hexagonal NaBeP (P63/mmc) was studied in DD-RSH-CAM, where its theoretical smallest direct gap equals 2.671 eV.

Within PBE0, orthorhombic RbO2Cl (Cmcm) (sheared by +1.8% between the [001] and [100] axes) is found to have a theoretical smallest direct gap of 5.518 eV.

trigonal Pb2SnSTe2 (P3m1) was studied in HSE06, where its theoretical smallest direct gap equals 0.821 eV.

orthorhombic LaSbS2F2 (Pmn21) (+2.25% isotropic strain within the (001) plane) was studied in r2SCAN, where its theoretical smallest direct gap equals 1.974 eV.